First-principles data

| crystal | space group | functional | result |
|---|---|---|---|
| Sr₂Ni₂Sb₂N | No. 2 | r2SCAN+rVV10 | calculated E_gap 0.0 eV |
| TlAgTeCl6 | P312 | r2SCAN+rVV10 | Tl 6s electron count per atom (filled states) 2.0; occupied Tl 6s band centre relative to the VBM -3.36 eV; Tl 6p electron count per atom (filled states) 0.7; Ag 4d electron count per atom (filled states) 9.9; occupied Ag 4d band centre relative to the VBM -1.59 eV; Te 5s electron count per atom (filled states) 2.0 |